Calculated properties

According to GFN1-xTB (tight binding), the point defect Ni_Nb in 1T-niobium disulfide (site fraction 1/9) (remark: doubtful: it relaxed to a cell whose proportions differ from the given one's by over 8%) has a D(E) averaged from about 0.4 eV below to about 0.4 eV above EF of 0.899 states/eV per atom.
According to HSE06 hybrid DFT, SrP₅ (space group #4) has a theoretical energy gap of 1.09 eV.
At the r2SCAN meta-GGA level, W₂Rh₉Cu (space group #123) shows a width of the photon-energy range with hyperbolic dispersion of 0.00 eV and an average interband dielectric loss factor ε″ over the 800–2500 nm band of 66.
According to PBEsol+DMFT, the point defect O_N (site 3 of 4) in Ti₂W₅C₃N₄ (space group #156) (x_O = 8.33%) has a largest long-lived d-shell local moment in the paramagnetic state of 0.186 μB and an instantaneous d-shell moment (maximum over sites) of 1.528 μB.